formula	symmetry	theory	result
SrCaMg5Ag	Pm, no. 6	r2SCAN	cell volume (8 atoms) 215.8 Å³
EuRhGa2	Cmcm, no. 63	r2SCAN	cell volume 316.6 Å³; number of atoms in the cell 16
Bi2Ge2Sb2Te5	R-3m, no. 166	PBE	cell volume (hexagonal axes, Z = 3) 1054 Å³
CaAlLaGa	F-43m	PBEsol	cell volume 403.3 Å³; number of formula units Z 4; volume per atom 25.21 Å³
AgGaO2	I-42d, no. 122	PBEsol	cell volume (16 atoms) 214.2 Å³
BaAl2TiO6	R32, no. 155	MACE-MPA-0 (machine-learned potential)	cell volume (hexagonal axes, 30 atoms) 337.3 Å³
GeBiSbS4	I-4m2, no. 119	MACE-MPA-0 (machine-learned potential)	cell volume 337.3 Å³; number of formula units Z 2; volume per atom 24.10 Å³
ErFe2B2	I4/mmm	r2SCAN	cell volume (Z = 2) 113.4 Å³